First-principles data

## hexagonal GaMn3, dilute Sn dopant
r²SCAN results
remark: it replaces Ga
ΔH_sol at saturation: 0.25 eV
volume change: 8.8 Å³ per solute atom

## CrB-type GeY, dilute La dopant
r²SCAN results
remark: it replaces Y
ΔH_sol at saturation: 0.31 eV
volume change: 9.1 Å³ per solute atom

## YNi2Ge2 [I4/mmm], dilute As solute
r²SCAN results
remark: it replaces Ge
ΔH_sol at saturation: 0.44 eV
volume change: -0.7 Å³ per solute atom

## CuSn2Sr [Cmcm], dilute Ru dopant
r²SCAN results
remark: it replaces Cu
ΔH_sol at saturation: 0.24 eV
volume change: 0.9 Å³ per solute atom

## CoGaZr [P-62m], dilute V dopant
r²SCAN results
remark: it replaces Ga
ΔH_sol at saturation: 0.38 eV
volume change: 1.2 Å³ per solute atom
solute magnetic moment: -0.7 Bohr magnetons

## η-AuSn4 [Ccce], dilute Ca solute
r²SCAN results
remark: it replaces Sn
ΔH_sol at saturation: 0.41 eV
volume change: 4.3 Å³ per solute atom

## δ1-MoN, dilute Sr_Mo
r²SCAN results
ΔH_sol at saturation: 2.81 eV
volume change: 10.2 Å³ per solute atom

## AlFe [P4/mmm], dilute Si dopant
r²SCAN results
remark: it replaces Al
ΔH_sol at saturation: 0.11 eV
volume change: -3.6 Å³ per solute atom

## orthorhombic Co2Si, dilute Al dopant
r²SCAN results
remark: it replaces Si
ΔH_sol at saturation: 0.72 eV
volume change: 2.2 Å³ per solute atom